Compound & Symmetry & Case & Method & Lowest ω$_{opt}$(Γ) (< 0 if imaginary) [cm⁻¹] \\
\hline
ordered InP$_{0.8}$Sb$_{0.2}$ & #119 & -1% isotropic strain within the (001) plane & PET-OMAD-S (machine-learned potential) & 37.99 \\